Task: estimate the HSE result for C<sub>16</sub>H<sub>24</sub>MgN<sub>2</sub>O<sub>8</sub> (space group P-1).
Answer: theoretical band gap E<sub>g</sub> 4.72 eV

Q: What does HSE give for B7P3As2Sb2 (space group R3m)?
A: The theoretical band gap E<sub>g</sub> is 0.73 eV.

Q: What does HSE give for C8H16N4S2 (space group C2/c)?
A: The theoretical band gap E<sub>g</sub> is 2.65 eV.

Task: estimate the HSE result for GeS<sub>2</sub>SiY<sub>4</sub> (space group I-4m2).
Answer: theoretical band gap E<sub>g</sub> 0.00 eV

Q: What does HSE give for sodium silver beryllium fluoride (NaAgBe<sub>2</sub>F<sub>6</sub>) (space group C2/c)?
A: The theoretical band gap E<sub>g</sub> is 5.32 eV.

Task: estimate the DD-RSH-CAM result for cesium sodium selenide (CsNaSe) (space group P-6m2).
Answer: theoretical band gap E<sub>g</sub> 3.38 eV

Task: estimate the HSE result for O<sub>10</sub>P<sub>2</sub>Ti<sub>2</sub>Zn (space group Fdd2).
Answer: theoretical band gap E<sub>g</sub> 4.71 eV

Task: estimate the DD-RSH-CAM result for C<sub>5</sub>H<sub>5</sub>Cl<sub>3</sub>GaN (space group P2<sub>1</sub>/c).
Answer: theoretical band gap E<sub>g</sub> 6.94 eV

Q: What does HLE17 give for ZnIn2S2Se2 (space group P1) (at 8 GPa)?
A: The theoretical band gap E<sub>g</sub> is 1.96 eV.

Q: What does HSE give for C20H16ClNO (space group P-1)?
A: The theoretical band gap E<sub>g</sub> is 2.67 eV.

Task: estimate the HSE result for BrCl<sub>5</sub>Cs<sub>2</sub>Tc (space group I4mm).
Answer: theoretical band gap E<sub>g</sub> 3.22 eV

Task: estimate the HSE result for SSeSn<sub>2</sub> (space group Pm) (3 + 3 superlattice).
Answer: theoretical band gap E<sub>g</sub> 0.70 eV

Q: What does r²SCAN+rVV10 give for C<sub>6</sub>H<sub>10</sub>O<sub>5</sub> (space group C2)?
A: The theoretical band gap E<sub>g</sub> is 4.66 eV.

Task: estimate the GW (G0W0@r²SCAN) result for Ba<sub>3</sub>O<sub>9</sub>Sb<sub>2</sub>Zn (space group P6<sub>3</sub>/mmc).
Answer: theoretical band gap E<sub>g</sub> 4.67 eV

Task: estimate the HISS result for Au<sub>8</sub>MnCu<sub>3</sub> intermetallic (space group C2/m).
Answer: theoretical band gap E<sub>g</sub> 0.00 eV

Q: What does HSE give for Ni2SnTe3 (space group P-3m1)?
A: The theoretical band gap E<sub>g</sub> is 0.00 eV.

Task: estimate the r²SCANh result for lithium rhodium sulfide (LiRhS<sub>2</sub>) (space group Fd-3m).
Answer: theoretical band gap E<sub>g</sub> 2.01 eV

Task: estimate the GGA-PBEsol result for La2FeAlS6 (space group Fm-3m) (remark: doubtful).
Answer: theoretical band gap E<sub>g</sub> 0.00 eV

Q: What does HSE give for CsMgO<sub>4</sub>P (space group Pnma)?
A: The theoretical band gap E<sub>g</sub> is 6.29 eV.

Task: estimate the HSE result for spinel CdLu<sub>2</sub>Se<sub>4</sub>.
Answer: theoretical band gap E<sub>g</sub> 1.52 eV

Task: estimate the HSE result for T′-phase CuO<sub>4</sub>Pr<sub>2</sub> (remark: 4f levels left out).
Answer: theoretical band gap E<sub>g</sub> 2.27 eV

Task: estimate the r²SCAN+rVV10 result for barium silver tin sulfide (BaAg<sub>2</sub>SnS<sub>4</sub>) (space group I222).
Answer: theoretical band gap E<sub>g</sub> 0.71 eV
Measurements on BaAg2SnS4 (I222) find a band gap of 1.77 eV (orthorhombic, single crystal).

Q: What does HSE give for ClNU (space group P4/nmm) (+1% uniaxial strain along [001]) (remark: doubtful)?
A: The theoretical band gap E<sub>g</sub> is 0.65 eV.

Q: What does HSE give for Cu2Mg11O13 (space group C2/m)?
A: The theoretical band gap E<sub>g</sub> is 3.62 eV.

Task: estimate the DFT-LDA result for VPdPt intermetallic (space group Pmmm) (1 + 1 superlattice).
Answer: theoretical band gap E<sub>g</sub> 0.00 eV

Q: What does GW (G0W0@r²SCAN) give for manganese titanium oxide (MnTiO<sub>3</sub>) (space group R3c)?
A: The theoretical band gap E<sub>g</sub> is 3.09 eV.

Q: What does r²SCAN give for O<sub>6</sub>Si<sub>2</sub>Sn (space group C2/c)?
A: The theoretical band gap E<sub>g</sub> is 4.12 eV.

Q: What does HSE give for a random substitutional alloy of Zr<sub>0.975</sub>Si<sub>0.025</sub>O<sub>2</sub> (space group P2<sub>1</sub>/c)?
A: The theoretical band gap E<sub>g</sub> is 5.25 eV.

Q: What does HSE give for alpha-B<sub>4</sub>Na<sub>2</sub>O<sub>7</sub>?
A: The theoretical band gap E<sub>g</sub> is 6.36 eV.

Q: What does HSE give for B<sub>2</sub>BeC<sub>2</sub> (space group Pmmn)?
A: The theoretical band gap E<sub>g</sub> is 1.10 eV.

Task: estimate the LC-ωPBE result for Ag<sub>2</sub>KS<sub>4</sub>Sb (space group I-42m) (on the r2SCAN+rVV10 structure).
Answer: theoretical band gap E<sub>g</sub> 6.16 eV

Q: What does r²SCAN give for Au<sub>2</sub>CuHfSc<sub>2</sub>Zn<sub>3</sub> (space group Amm2)?
A: The theoretical band gap E<sub>g</sub> is 0.00 eV.